Simulation summary

When Cs₂F₅In (space group P4/mmm) (+0.75% biaxial strain parallel to (001)) is calculated with DFT-HSE06, the computed bandgap is 7.02 eV.